Simulation summary

MgTiIrPt [I4̄m2, tetragonal], (100) facet, 8.3 Å thick layer / rMS-RPBEl / density of electronic states g(E) within roughly 0.2 eV on either side of the Fermi level 0.699 states/eV per atom
HfPdFeGa [F4̄3m, cubic] / rMS-RPBEl (remark: not the ground state) / density of electronic states g(E) within roughly 0.2 eV on either side of the Fermi level 0.446 states/eV per atom / average Fermi velocity 3.875 10⁵ m/s / DOS spin polarization near E_F 36.10 % / largest on-site spin moment 1.254 Bohr magnetons
ScSi2 [Cmcm] / SCAN+rVV10 / density of electronic states g(E) within roughly 0.2 eV on either side of the Fermi level 0.354 states/eV per atom
Hf6AlN [R-3], (11-20) surface, 12.4 Å film / r²SCAN / density of electronic states g(E) within roughly 0.2 eV on either side of the Fermi level 0.819 states/eV per atom
Y₄Zr [I4/m, tetragonal] / r2SCAN+D3(BJ)+SOC / density of electronic states g(E) within roughly 0.2 eV on either side of the Fermi level 1.303 states/eV per atom
Ni₂AgCuIn₂ [P3m1, trigonal] / vdW-DF / density of electronic states g(E) within roughly 0.2 eV on either side of the Fermi level 0.460 states/eV per atom
BaZn₂AsSb [P4/nmm, tetragonal] / HSE06 / density of electronic states g(E) within roughly 0.2 eV on either side of the Fermi level 0.204 states/eV per atom
Mo₄Ir₂PtAg [Pmm2, orthorhombic], +0.75% isotropic strain within the (001) plane / r²SCAN / density of electronic states g(E) within roughly 0.2 eV on either side of the Fermi level 0.552 states/eV per atom / strain energy per atom 2.894 meV atom⁻¹ / average in-plane normal stress (+ tensile, − compressive) 4.221 GPa
HfPd2In [Fm-3m] / r2SCAN-L / density of electronic states g(E) within roughly 0.2 eV on either side of the Fermi level 0.589 states/eV per atom / average Fermi velocity 4.600 10⁵ m/s
Co₃GaGe₂ [P6/mmm, hexagonal] / r²SCAN / density of electronic states g(E) within roughly 0.2 eV on either side of the Fermi level 0.659 states/eV per atom / DOS spin polarization near E_F -63.69 % / largest on-site spin moment 0.351 Bohr magnetons
TiNb2Ir4Al [R-3m] / r²SCAN / density of electronic states g(E) within roughly 0.2 eV on either side of the Fermi level 0.700 states/eV per atom
ordered In₀.₅GaAl₀.₅NAs [Pm, monoclinic], at a pressure of 2 GPa / r²SCAN / density of electronic states g(E) within roughly 0.2 eV on either side of the Fermi level 0.120 states/eV per atom